Computed values

| crystal | symmetry | method | result |
|---|---|---|---|
| Y3Pt4Al7 | C2/m, no. 12 | r2SCAN | unit cell volume (28 atoms) 510.2 Å³ |
| SnSi7C8 | P3m1, no. 156 | GFN1-xTB (tight binding) | unit cell volume 184.4 Å³; number of formula units Z 1 |